{"formula": "YPt2B", "sg": "P6222, #180", "case": "(10-10)-oriented surface, half a plane of YB termination above 2 Pt", "xc": "r²SCAN", "perpendicular relaxation of the outermost yttrium atoms away from the slab's central plane [Å]": -0.24, "perpendicular relaxation of the outermost boron atoms away from the slab's central plane [Å]": -0.18}
{"formula": "FeCr2S4", "sg": "C2/m", "case": "(40-1) surface, ending in half a plane of Fe over S", "xc": "r²SCAN", "perpendicular relaxation of the outermost iron atoms away from the slab's central plane [Å]": -0.44}